Calculated properties

Formula & Symmetry & Method & Result \\
\hline
EuRuGa & P4/nmm, tetragonal & r²SCAN & europium electric field gradient (Vzz) -0.54 ×10²¹ V/m²; EFG asymmetry parameter η at the Eu site 0.00; Eu quadrupolar coupling constant CQ (absolute value) 11.8 MHz; frequency of the uppermost Eu NQR line 3.54 MHz; ruthenium electric field gradient (Vzz) 8.68 ×10²¹ V/m²; EFG asymmetry parameter η at the Ru site 0.00 \\
CaZn3(CO3)4 & R32, rhombohedral & r²SCAN & calcium electric field gradient (Vzz) -1.94 ×10²¹ V/m²; EFG asymmetry parameter η at the Ca site 0.00; Ca quadrupolar coupling constant CQ (absolute value) 1.91 MHz; frequency of the uppermost Ca NQR line 0.410 MHz; zinc electric field gradient (Vzz) -1.02 ×10²¹ V/m²; EFG asymmetry parameter η at the Zn site 0.36 \\